DFT results

Crystal  Symmetry  Method  Remark  Magnetic moment per formula unit [μB]
LiZn₂V₃O₈  C2/m  r²SCAN+U  -  0.00
LaO(O₂)  Cmcm  r2SCAN meta-GGA  the magnetic order is undecided  0.00
Ba₆Bi₅AuCl₃₀  P1̄  HSEsol  -  0.00
fischesserite Ag₃AuSe₂  -  r²SCAN+rVV10  -  0.00
rhombohedral LaCrO₃  -  PBEsol+U  not the ground state  3.0
Cs2BaKrO2  R-3m  rev-vdW-DF2  -  0.00
Sc₂Zn₂In  Cmmm  r2SCAN meta-GGA  -  0.00
SmBi2O4Br  P4/mmm  r2SCAN meta-GGA  other calculations of this phase find no net moment  5.00
Mg₃B₂O₂  R3̄m  r2SCAN meta-GGA  -  0.00
NaPuBr₆  R3̄  r²SCAN+U  -  0.00
Li₂Cd₂AlP₃  Imm2  r2SCAN meta-GGA  -  0.00
NiAs-type PtSn  -  r2SCAN meta-GGA  -  0.00
D022 VPt3  I4/mmm  DFT (PBEsol)  -  0.46
Ba₂InNbO₆  Fm3̄m  HSE06 hybrid DFT  -  0.00
K₄Ba₃Bi₇O₂₁  P4/mmm  r²SCAN+rVV10  -  0.00
Ba₄PtCd₃  Im3̄m  r²SCAN+rVV10  -  0.00
RbAu₅  P6/mmm  r2SCAN meta-GGA  -  0.00
LaGdO₃  P2/c  DFT (PBEsol)  another spin order may be lower  7.0
MgGa2SnN4  I-4  r2SCAN meta-GGA  -  0.00
Hf2TiCrN4  I-4m2  HSE03  another spin order may be lower  3.18
Mn₃Co₂Ge₃  P6₃/mcm  r2SCAN meta-GGA  -  10.99
Tl₂RuO₆  P4₂/mnm  r2SCAN meta-GGA  -  0.00
Cs₂ReBrCl₅  I4mm  r²SCAN+rVV10  -  0.00
LiBa₂AlO₄  I4̄  r²SCAN+U  -  0.00
CuMgP₂O₇  C2/c  HSE06 hybrid DFT  another spin order may be lower  1.00
TaMnIr₂  I4̄m2  rMS-RPBEl  not the ground state  2.67
DyAl  Pm3̄m  r2SCAN meta-GGA  4f moments left out  0.00
Y₂HfO₂N₂  Pbam  r2SCAN meta-GGA  -  0.00
K₃Ni₂O₄  Cmcm  r²SCAN+U  -  0.00
NbSCl  R3m  DFT (PBEsol)  -  0.00
SrCrSn₂F₈  Pmmm  r²SCAN+U  -  0.00
TaNi3  P21/m  PBE0  -  0.00